Computed values

[r²SCAN+rVV10] La2C (R-3m): stiffness matrix element C11 = 90.0 GPa, stiffness matrix element C12 = 32.5 GPa, stiffness matrix element C13 = 12.9 GPa, stiffness matrix element C33 = 60.6 GPa, stiffness matrix element C44 = -0.1 GPa, stiffness matrix element C14 = -1.0 GPa
[r2SCAN meta-GGA] Sc6GeSi2Se3 (C2/m): stiffness matrix element C11 = 174 GPa, stiffness matrix element C12 = 35.0 GPa, stiffness matrix element C13 = 34.0 GPa, stiffness matrix element C22 = 137 GPa, stiffness matrix element C23 = 65.2 GPa, stiffness matrix element C33 = 141 GPa
[r2SCAN meta-GGA] BaSm2Ti3O10 (Cmcm): stiffness matrix element C44 = 69.1 GPa, stiffness matrix element C55 = 98.7 GPa, stiffness matrix element C66 = 47.1 GPa
[r2SCAN meta-GGA] Hf4Ni3Rh (Pmm2): stiffness matrix element C11 = 201 GPa, stiffness matrix element C12 = 142 GPa, stiffness matrix element C13 = 124 GPa, stiffness matrix element C22 = 223 GPa, stiffness matrix element C23 = 151 GPa, stiffness matrix element C33 = 242 GPa
[r²SCAN+U] ScIn2VO6 (R3): stiffness matrix element C15 = 15.9 GPa
[r²SCAN+rVV10] C10H14Cl2MnN2O2 (P-1): stiffness matrix element C45 = 0.9 GPa, stiffness matrix element C46 = -1.0 GPa, stiffness matrix element C56 = 0.7 GPa
[r2SCAN meta-GGA] α-europium molybdate: stiffness matrix element C44 = 29.8 GPa, stiffness matrix element C55 = 31.8 GPa, stiffness matrix element C66 = 33.4 GPa, stiffness matrix element C15 = -8.7 GPa, stiffness matrix element C25 = -3.8 GPa, stiffness matrix element C35 = 10.8 GPa
[r2SCAN meta-GGA] PtAuZn2 (P4/mmm): stiffness matrix element C11 = 198 GPa, stiffness matrix element C12 = 142 GPa, stiffness matrix element C13 = 146 GPa, stiffness matrix element C33 = 171 GPa, stiffness matrix element C44 = 49.8 GPa, stiffness matrix element C66 = 44.3 GPa